DFT results

La4C4S3O (space group No. 8) by MACE-MPA-0+D3(BJ) (machine-learned potential) -> volume of the unit cell (24 atoms) 504.9 Å³
Zn6S5Se (space group No. 157) by r2SCAN+D3(BJ) -> volume of the unit cell (12 atoms) 237.3 Å³
Rh2MoO6 (space group No. 3) by r²SCAN -> volume of the unit cell 188.6 Å³, number of formula units Z 2
V6InSn (space group No. 123) by r²SCAN -> volume of the unit cell 125.3 Å³, number of atoms in the cell 8, volume per atom 15.66 Å³